Computed values

AgSr2 [No. 139] was studied in BLYP, where its enthalpy of formation equals -0.26 eV/atom.
GeSeY [No. 129] was studied in r2SCAN, where its enthalpy of formation equals -1.36 eV/atom.
Within r2SCAN, CaO6RuScSr [No. 4] is found to have an enthalpy of formation of -2.76 eV/atom.
Within r²SCAN+U, AsO2V [No. 12] is found to have an enthalpy of formation of -1.65 eV/atom.
CaCu2O3 [C2/c] was studied in r²SCANh, where its enthalpy of formation equals -1.59 eV/atom.
NiIrGaAl [P4mm] was studied in r2SCAN, where its enthalpy of formation equals -0.62 eV/atom.
Within r2SCAN, AgAu4Pt4 [No. 139] is found to have an enthalpy of formation of 0.02 eV/atom.
Within r2SCAN, LaYAl2In2 [P-3m1] is found to have an enthalpy of formation of -0.56 eV/atom.